In2Sb in P6_3/mmc / rVV10 / V/N: 29.1 Å^3/atom
AgLa2LiO2Se2 in P-4m2 / GGA-PBEsol / V/N: 18.8 Å^3/atom
CsZn2As2 in I4/mmm / r²SCAN / V/N: 25.7 Å^3/atom
Pd4Zr3Sc in I4/mmm / r²SCAN / V/N: 18.4 Å^3/atom
Ga5Cu3La2 in P4mm / r²SCAN / V/N: 18.7 Å^3/atom
BiGa2Pt2 in I4/mmm / r²SCAN / V/N: 18.6 Å^3/atom
Na2CsAsO4 in I-42m / r²SCAN / V/N: 16.8 Å^3/atom
ZnTlNaF6 in P-31c / r²SCAN / V/N: 13.9 Å^3/atom
Al2ZnHf6 in P-62m / r²SCAN / V/N: 20.0 Å^3/atom
Zn2Sn2Ge2P2BiAs in P1, 1/1 superlattice / r²SCAN / V/N: 23.4 Å^3/atom
ZrIn2Cl6 in P-31m / DFT-LDA / V/N: 28.5 Å^3/atom
YAgO in Cmce / r²SCAN / V/N: 18.4 Å^3/atom